At the r2SCAN with HSE06 band edges level, a Ge(Sb) center in IrSb2 in P21/c, #14 (on the 4e position, fractional coordinates 0.16, 0.64, 0.32) shows a (0/-) level relative to the valence band maximum of 0.01 eV and a (0/-) level's depth below the conduction band minimum of 0.76 eV.
According to r2SCAN with HSE06 band edges, a H(i) center in Ba3NaO6Ta in R-3c, #167 has a (+/-) level relative to the valence band maximum of 3.27 eV and a (+/-) level's depth below the conduction band minimum of 1.66 eV.
At the DFT-HSE06 level, Li on Zn's site in Zn4SeS3 in R3m (site 3a at 0 0 0.75) shows a (0/-) level relative to the valence band maximum of 0.13 eV and a (0/-) level's depth below the conduction band minimum of 2.59 eV.
At the DFT-HSE06 level, C on Si's site in amorphous La2Si2O7 (mean over sites) (remark: this method failed its lab check; a learned potential made the glass; the carrier often lies away from the defect) shows a (+/0) level relative to the valence band maximum of 0.95 eV and a (+/0) level's depth below the conduction band minimum of 4.88 eV.
At the DFT-HSE06 level, a Va(Ba) center in BaO3Sr2 in P-3m1, #164 (remark: further charges may be stable) shows a (0/2-) level relative to the valence band maximum of 0.81 eV and a (0/2-) level's depth below the conduction band minimum of 3.35 eV.
At the DFT-HSE06 level, a Si(Ga) center in Ba2GaTe5Y in Cmc21, #36 shows a (+/0) level relative to the valence band maximum of 0.74 eV and a (+/0) level's depth below the conduction band minimum of 0.34 eV.
According to PBE0, Cl on O's site next to a vacancy of O in alpha-Al2O3 in R-3c (remark: the host may rearrange around Cl_O–v_O(-1)) has a (0/-) level relative to the valence band maximum of 7.45 eV.
At the r2SCAN with HSE06 band edges level, an O(i) center in paralstonite Ba0.5Ca0.5CO3 shows a (+/0) level relative to the valence band maximum of 0.53 eV, a (+/0) level's depth below the conduction band minimum of 5.57 eV, a (0/-) level relative to the valence band maximum of 2.40 eV, a (0/-) level's depth below the conduction band minimum of 3.70 eV, a (-/2-) level relative to the valence band maximum of 3.39 eV and a (-/2-) level's depth below the conduction band minimum of 2.71 eV.
At the DFT-HSE06 level, a vacancy of Sr next to interstitial H in tetragonal SrTiO3 in I4/mcm (remark: sensitive to the host's soft mode; the perfect host can distort, which the reference lacks; the host may rearrange around v_Sr–H_i(+1)) shows a (+/-) level relative to the valence band maximum of 0.59 eV.
At the DD-RSH-CAM level, a N(O) center in gittinsite (CaO7Si2Zr) (Wyckoff position 2b at (0, 0.23, 0.5)) shows a (+/0) level relative to the valence band maximum of 2.77 eV, a (+/0) level's depth below the conduction band minimum of 5.92 eV, a (0/-) level relative to the valence band maximum of 4.05 eV and a (0/-) level's depth below the conduction band minimum of 4.64 eV.
At the DFT-r2SCAN level, the (Y(Hf)–Sc(Hf)) defect complex in polar orthorhombic HfO2 in Pca21, #29 (remark: the host may rearrange around Sc_Hf–Y_Hf(0)) shows a (0/2-) level relative to the valence band maximum of 0.21 eV.
According to DD-RSH-CAM, a Hg(i) center in BeHg2Te3 in Cmc21, #36 has a (2+/+) level relative to the valence band maximum of 0.35 eV, a (2+/+) level's depth below the conduction band minimum of 1.09 eV, a (+/0) level relative to the valence band maximum of 0.65 eV and a (+/0) level's depth below the conduction band minimum of 0.79 eV.
According to r2SCAN with HSE06 band edges, a F(O) center in O6Sc2W in P42/mnm, #136 (4f site at (0.29, 0.29, 0)) (remark: further charges may be stable) has a (+/0) level relative to the valence band maximum of 3.18 eV and a (+/0) level's depth below the conduction band minimum of 0.75 eV.
According to DFT-HSE06, a Hf(Ta) center in amorphous Ta2O5 (averaged over sites) (remark: this method failed its lab check; a learned potential made the glass) has a (0/-) level relative to the valence band maximum of 0.93 eV and a (0/-) level's depth below the conduction band minimum of 3.96 eV.
According to r2SCAN+rVV10 with HSE06 band edges, a Va(As) center in monoclinic AsSi (4i Wyckoff site with reduced coordinates (0.35, 0, 0.95)) (remark: further charges may be stable) has a (+/0) level relative to the valence band maximum of 0.12 eV, a (+/0) level's depth below the conduction band minimum of 1.41 eV, a (0/-) level relative to the valence band maximum of 0.52 eV, a (0/-) level's depth below the conduction band minimum of 1.00 eV, a (-/2-) level relative to the valence band maximum of 1.50 eV and a (-/2-) level's depth below the conduction band minimum of 0.03 eV.
At the DFT-HSE06 level, a Se(As) center in anorpiment (As2S3) (2i Wyckoff site with reduced coordinates (0.06, 0.14, 0.33)) shows a (+/0) level relative to the valence band maximum of 1.14 eV, a (+/0) level's depth below the conduction band minimum of 1.50 eV, a (0/-) level relative to the valence band maximum of 1.32 eV and a (0/-) level's depth below the conduction band minimum of 1.32 eV.